DFT results

crystal	symmetry	method	remark	energy relative to the composition-weighted average of SbSeCl and SbSeBr in their P63mc forms [meV per atom]
Sb2Se2BrCl	No. 8	PBEsol+D3(BJ)	doubtful: it includes the strain energy of another functional's geometry	1.916